Calculated properties

With r2SCAN with HSE06 band edges, we obtain for the point defect V(O) in CuNb13O33 in C2/m (4i site, fractional coordinates 0.2, 0, 0.53, growth regime where this defect forms most readily) (remark: further charges may be stable; By its imaginary polar vibration the perfect crystal would distort at 0 K, and these numbers are for the undistorted form) a charge-state 0 formation energy (E_F at the VB maximum) of 2.75 eV. Calculations on the point defect Ta(i) in galena (lead(II) sulfide) (growth conditions most conducive to defect formation) with r2SCAN+rVV10 with HSE06 band edges (remark: further charges may be stable) yield a charge-state +5 formation energy (E_F at the VB maximum) of 0.58 eV, a charge-state +4 formation energy (E_F at the VB maximum) of 1.36 eV, a charge-state +3 formation energy (E_F at the VB maximum) of 2.15 eV, a charge-state +2 formation energy (E_F at the VB maximum) of 2.95 eV, a charge-state +1 formation energy (E_F at the VB maximum) of 3.75 eV and a charge-state 0 formation energy (E_F at the VB maximum) of 4.55 eV. Calculations on the point defect V(F) in BaTi2F10 in C2/c (Wyckoff position 8f (0.08, 0.36, 0.55), at the chemical potential limit most favorable to the defect) with r2SCAN with HSE06 band edges (remark: further charges may be stable; Its formation energy is below zero at every Fermi level, so either the crystal takes up this defect in bulk, or a competing phase that would limit it isn't listed) yield a charge-state +1 formation energy (E_F at the VB maximum) of -5.11 eV and a charge-state 0 formation energy (E_F at the VB maximum) of -0.76 eV. With r2SCAN with HSE06 band edges, we obtain for the point defect Cu(Ge) in BaCu2GeS4 in P3_121 (growth conditions most conducive to defect formation) a charge-state -2 formation energy (E_F at the VB maximum) of 3.35 eV and a charge-state -3 formation energy (E_F at the VB maximum) of 5.62 eV. Calculations on the point defect V(Si) in stannite Cu2HgSiTe4 in I-42m (growth conditions most conducive to defect formation) with r2SCAN+rVV10 with HSE06 band edges yield a charge-state +2 formation energy (E_F at the VB maximum) of 1.78 eV, a charge-state 0 formation energy (E_F at the VB maximum) of 2.12 eV, a charge-state -3 formation energy (E_F at the VB maximum) of 3.40 eV and a charge-state -4 formation energy (E_F at the VB maximum) of 5.07 eV. With r2SCAN+rVV10 with HSE06 band edges, we obtain for the point defect La(Ba) in BaMgTe2 in Pnma (growth conditions most conducive to defect formation) a charge-state +1 formation energy (E_F at the VB maximum) of -1.41 eV, a charge-state 0 formation energy (E_F at the VB maximum) of 0.52 eV and a charge-state -1 formation energy (E_F at the VB maximum) of 2.88 eV. With r2SCAN with HSE06 band edges, we obtain for F on Se's site in Na2PtSe2 in Cmc21 (site 4a at 0 0.05 0.26, in the growth that favours it most) a charge-state +1 formation energy (E_F at the VB maximum) of 1.81 eV, a charge-state 0 formation energy (E_F at the VB maximum) of 2.52 eV, a charge-state -1 formation energy (E_F at the VB maximum) of 3.30 eV and a charge-state -2 formation energy (E_F at the VB maximum) of 5.48 eV. With r2SCAN with HSE06 band edges, we obtain for the point defect H(i) in chalcopyrite cadmium silicon arsenide (growth conditions most conducive to defect formation) a charge-state +1 formation energy (E_F at the VB maximum) of 0.92 eV and a charge-state -1 formation energy (E_F at the VB maximum) of 2.60 eV. With r2SCAN with HSE06 band edges, we obtain for Na vacancy in Na3BP2 in P21/c (site 4e at 0.22 0.03 0.39, in the growth that favours it most) (remark: further charges may be stable) a charge-state 0 formation energy (E_F at the VB maximum) of 1.77 eV and a charge-state -1 formation energy (E_F at the VB maximum) of 2.26 eV. With r2SCAN with HSE06 band edges, we obtain for the point defect Al(i) in delafossite silver aluminum oxide in R-3m (in equilibrium with the competing phases the host would decompose into) (remark: further charges may be stable) a charge-state +3 formation energy (E_F at the VB maximum) of 4.49 eV, a charge-state +2 formation energy (E_F at the VB maximum) of 5.13 eV and a charge-state +1 formation energy (E_F at the VB maximum) of 6.28 eV. Calculations on the point defect V(N) in Sm2O2(CN2) in P-3m1 (growth conditions most conducive to defect formation) with r2SCAN with HSE06 band edges (remark: further charges may be stable) yield a charge-state +1 formation energy (E_F at the VB maximum) of -1.57 eV, a charge-state 0 formation energy (E_F at the VB maximum) of 2.48 eV, a charge-state -1 formation energy (E_F at the VB maximum) of 7.05 eV, a charge-state -2 formation energy (E_F at the VB maximum) of 11.79 eV and a charge-state -3 formation energy (E_F at the VB maximum) of 16.66 eV. Calculations on C vacancy in CaC2 in I4/mmm (in the growth that favours it most) with r2SCAN with HSE06 band edges yield a charge-state +1 formation energy (E_F at the VB maximum) of 1.25 eV, a charge-state 0 formation energy (E_F at the VB maximum) of 2.92 eV and a charge-state -2 formation energy (E_F at the VB maximum) of 9.00 eV. With r2SCAN+rVV10 with HSE06 band edges, we obtain for the point defect K(Sn) in K3PaSn2S6 in C2/m (growth conditions most conducive to defect formation) a charge-state 0 formation energy (E_F at the VB maximum) of 0.74 eV and a charge-state -1 formation energy (E_F at the VB maximum) of 0.77 eV. Calculations on the point defect S(F) in Ag2HfF6 in P-62m (at (0.66, 0, 0.5), Wyckoff 3g, synthesis conditions most conducive to this defect) with r2SCAN with HSE06 band edges yield a charge-state 0 formation energy (E_F at the VB maximum) of 3.27 eV and a charge-state -1 formation energy (E_F at the VB maximum) of 5.81 eV. With r2SCAN with HSE06 band edges, we obtain for Si vacancy in Ag2HgSiS4 in Pmn21 (in the growth that favours it most) (remark: further charges may be stable) a charge-state -3 formation energy (E_F at the VB maximum) of 5.43 eV and a charge-state -4 formation energy (E_F at the VB maximum) of 7.02 eV. With r2SCAN+rVV10 with HSE06 band edges, we obtain for the point defect Mg(Al) in ordered Ga0.2Al0.8Sb in Imm2 (4d site at (0, 0.2, 0.0), at the chemical potential limit giving the lowest defect formation energy) a charge-state 0 formation energy (E_F at the VB maximum) of 0.94 eV and a charge-state -1 formation energy (E_F at the VB maximum) of 0.97 eV.